Computed values

At the r2SCAN level, Sn2Zn2ScY (space group P63/mmc, No. 194) shows a unit-cell volume (12 atoms) of 263.0 Å³.

According to r2SCAN, ZrNi3Ga2 (space group P63/mmc) has a unit-cell volume (12 atoms) of 162.7 Å³.

According to HSE06, In2BP3 (space group Imm2, No. 44) has a unit-cell volume of 240.6 Å³ and a number of formula units Z of 2.

At the LDA level, Bi2O3 (space group R-3c, No. 167) shows a unit-cell volume (hexagonal axes, Z = 6) of 472.0 Å³ and a volume per atom of 15.73 Å³.

At the r2SCAN level, NiCa2As (space group Amm2, No. 38) shows a unit-cell volume (Z = 2) of 183.8 Å³.

According to r2SCAN, Al8PaTh3 (space group P6/mmm, No. 191) has a unit-cell volume of 277.0 Å³, a number of formula units Z of 1 and a volume per atom of 23.08 Å³.

At the r2SCAN level, UAg2F6 (space group P-62m, No. 189) shows a unit-cell volume of 124.4 Å³ and a number of atoms in the cell of 9.

At the HSE06 level, SrPd2GaP (space group I4mm) shows a unit-cell volume of 189.2 Å³ and a number of atoms in the cell of 10.

According to PBEsol, Ir10Ta3Hf3 (space group P2/m, No. 10) has a unit-cell volume of 251.2 Å³ and a number of atoms in the cell of 16.

At the r2SCAN level, La2Mg6Ga3 (space group P-62m) shows a unit-cell volume of 267.7 Å³ and a number of atoms in the cell of 11.

According to OFR2, SnAg4Sc5 (space group P4/mmm, No. 123) has a unit-cell volume (Z = 1) of 200.4 Å³.

At the r2SCAN level, Ba24Pt3Ti20O69(CO3) (space group P3m1) shows a unit-cell volume (Z = 1) of 1622 Å³.

According to HISS+SOC, Ag2CaGeS4 (space group I222, No. 23) has a unit-cell volume (16 atoms) of 352.7 Å³.

At the HSE06 level, Ca2Si5N8 (space group P21, No. 4) shows a unit-cell volume of 351.6 Å³, a number of formula units Z of 2 and a volume per atom of 11.72 Å³.

At the optB86b-vdW level, GaCuPt2 (space group Cmmm, No. 65) shows a unit-cell volume of 113.0 Å³ and a number of atoms in the cell of 8.

At the MACE-MPA-0 (machine-learned potential) level, CuBe3O4 (space group Amm2, No. 38) shows a unit-cell volume (16 atoms) of 135.0 Å³.